Simulation summary

Sc₃Ni₂Ag [P4/mmm] by r2SCAN => unit cell volume 102.3 Å³, number of formula units Z 1
Tc₅Co₂ [R3̄m] by r2SCAN => unit cell volume (hexagonal axes, 21 atoms) 286.4 Å³, volume per atom 13.64 Å³
Ag2TaNbO6 [R3] by r²SCAN+rVV10 => unit cell volume (hexagonal axes, 30 atoms) 361.5 Å³
hexagonal zinc telluride [P6₃mc] by Stillinger-Weber (force field) => unit cell volume 113.5 Å³, number of atoms in the cell 4
4H-zinc monosulfide by PET-OMAD-S (machine-learned potential) => unit cell volume (Z = 4) 153.8 Å³
LuGaAl₂Se₆ [R3m] by MACE-MPA-0+D3(BJ) (machine-learned potential) => unit cell volume (hexagonal axes) 720.4 Å³, number of atoms in the cell 30
silicon(IV) sulfide (SiS₂) [P3₂21] by r²SCAN+D4 => unit cell volume (Z = 3) 190.6 Å³, volume per atom 21.18 Å³
Ir₅Pd [P4/mmm] by r2SCAN => unit cell volume 86.38 Å³, number of atoms in the cell 6, volume per atom 14.40 Å³
HfW₃Se₅Te₃ [P3m1] by r²SCAN+rVV10 => unit cell volume 282.9 Å³, number of formula units Z 1
Al₄B₄P₂Sb₅As [P1] by r2SCAN => unit cell volume 330.9 Å³, number of atoms in the cell 16
BaCu2Si [R-3m] by r2SCAN => unit cell volume (hexagonal axes) 254.6 Å³, number of atoms in the cell 12
zinc tantalate (ZnTa₂O₆) [C2] by PBEsol => unit cell volume 223.1 Å³, number of atoms in the cell 18
CsKPdCl₄ [Pmmm] by r2SCAN => unit cell volume 233.9 Å³, number of formula units Z 1
W₂MoS₆O₃ [Cmmm] by PBEsol => unit cell volume 542.4 Å³, number of atoms in the cell 24
Li₃AuZnAlAs₃ [C222₁] by r2SCAN => unit cell volume (Z = 4) 635.4 Å³
TaMoSi₃C₅ [R3m] by HSE12s => unit cell volume (hexagonal axes) 344.5 Å³, number of formula units Z 3
Cs₅AuO₂Te [P4/mmm] by r2SCAN => unit cell volume 353.6 Å³, number of formula units Z 1, volume per atom 39.29 Å³
half-Heusler LuPtSb [F-43m] by PW91 => unit cell volume (12 atoms) 279.7 Å³
Sc3SiS2 [Immm] by r2SCAN => unit cell volume 224.4 Å³, number of formula units Z 2, volume per atom 18.70 Å³
plumbic oxide (PbO₂) [Pbca] by r2SCAN => unit cell volume (Z = 8) 319.7 Å³, volume per atom 13.32 Å³
sodium nickel dioxide (NaNiO₂) [P3₁21] by HSE06 => unit cell volume (Z = 3) 153.5 Å³, volume per atom 12.79 Å³
Y5AgTe4 [I4/m] by r²SCAN+rVV10 => unit cell volume (20 atoms) 570.0 Å³
Cu₂HgSnS₄ [Fmm2] by PBEsol => unit cell volume 668.2 Å³, number of formula units Z 4
Ti₂Al₃Co₃ [R3̄m] by BEEF-vdW => unit cell volume (hexagonal axes, Z = 6) 645.6 Å³